Calculated properties

With r2SCAN, we obtain for Ac2HgIn (space group Pmma) a conventional cell volume (Z = 2) of 271.0 Å³.

With PET-OMAD-S+D3(BJ) (machine-learned potential), we obtain for GeSc2SeTe3 (space group Imm2, #44) a conventional cell volume of 355.2 Å³ and a number of atoms in the cell of 14.

With PBEsol+U, we obtain for MoSbF6 (space group R-3, #148) a conventional cell volume (hexagonal axes) of 342.7 Å³, a number of atoms in the cell of 24 and a volume per atom of 14.28 Å³.

With HISS, we obtain for V2AlZn2 (space group P1) a conventional cell volume (Z = 1) of 69.91 Å³.

Calculations on La2In2SeS5 (space group Cm, #8) with PET-OMat-S+D3(BJ) (machine-learned potential) yield a conventional cell volume of 539.8 Å³ and a number of formula units Z of 2.

With r2SCAN, we obtain for Zn2Ge2PAs3 (space group P1, #1) a conventional cell volume of 351.3 Å³ and a number of formula units Z of 2.

Calculations on Y2GaAg (space group Fm-3m, #225) with PET-OMAD-S (machine-learned potential) yield a conventional cell volume of 361.0 Å³ and a number of formula units Z of 4.

With r2SCAN, we obtain for ScRuIr2B (space group P4/mmm, #123) a conventional cell volume (Z = 1) of 69.05 Å³.

With LDA, we obtain for BaIrSiO6 (space group P312, #149) (remark: doubtful) a conventional cell volume of 120.1 Å³, a number of formula units Z of 1 and a volume per atom of 13.34 Å³.

With PET-MAD-S 1.6 (machine-learned potential), we obtain for Zr8W (space group I4/mmm, #139) a conventional cell volume (Z = 2) of 402.4 Å³.

With r²SCAN+SOC, we obtain for ZrTaRu2 (space group P4/mmm) a conventional cell volume of 66.02 Å³, a number of atoms in the cell of 4 and a volume per atom of 16.51 Å³.

With r²SCAN+rVV10, we obtain for Nd3S2Cl5 (space group P21/c, #14) a conventional cell volume of 999.6 Å³ and a number of atoms in the cell of 40.